First-principles data

Within HSE06, orthorhombic AlGaN2 (Pna2_1, no. 33) is found to have a total spin moment per formula unit of 0.00 μB.